Simulation summary

Ti2Pd2Au2InAl (P-4m2) by r²SCAN -> occupation n_3d per Ti atom 2.8, DOS-weighted average of E − E_F over occupied Ti 3d states -2.10 eV, occupation n_4d per Pd atom 9.3, DOS-weighted average of E − E_F over occupied Pd 4d states -3.54 eV, occupation n_5d per Au atom 9.5, DOS-weighted average of E − E_F over occupied Au 5d states -5.61 eV
monoclinic BiRaBS4 (C2/m) by r²SCAN+rVV10 -> ΔE(VB1–VB2) 0.11 eV
Ge-III by mBJ -> median photon energy hν for optical transitions 2.559 eV
orthorhombic Ta-Nb-Ir compound Ta2NbIr3 (Imma) by r²SCAN -> C11 311 GPa, C12 257 GPa, C13 220 GPa, C22 449 GPa, C23 226 GPa, C33 379 GPa
monoclinic cesium thallium niobium chloride (CsTlNbCl6) (C2/c) by HSE06 -> largest absolute integrated magnetization in any Nb atomic sphere 0.64 μ_B
AuCr3O8 (C2/m) by r²SCAN+U -> m_e* 6.30 m₀
Sr2WAgO6 (C2/m), neutral Sr vacancy, 30-atom cell, from the pure elements by HSE06 (remark: doubtful: it includes the strain energy of another functional's geometry) -> formation energy 7.58 eV
21R-SiC, uniaxial strain ε = -3% along [1-100] by PET-MAD-S 1.6 (machine-learned potential) -> E_strain 12.70 meV per atom, stress along the uniaxial loading direction (positive for tension) -13.18 GPa
purple gold (Al2Au) by r²SCAN -> ΔH_f -0.48 eV atom⁻¹; vs experimental value: formation enthalpy = -30.2 kcal/mol (298 K)
orthorhombic cesium cadmium zinc phosphide (Cs2CdZnP2) (Ibam) by r²SCAN+rVV10 -> occupation n_3p per P atom 4.7, occupied P 3p band center relative to the valence band maximum -2.00 eV
rhombohedral SnTeHBr (R3m) by rVV10 -> lowest zone-center optical phonon frequency (negative if imaginary) 21.50 1/cm
orthorhombic Y-Ru-Ir-In compound Y2RuIrIn (Imm2) by r²SCAN -> Eliashberg coupling constant λ 0.45, proportion of the total e-ph coupling strength λ carried by the three lowest-lying branches 27 %, superconducting transition temperature 0.53 K, T_c (anisotropic) 0.84 K, critical temperature T_c estimated with McMillan's equation 0.61 K, superconducting transition temperature from the Allen–Dynes formula 0.62 K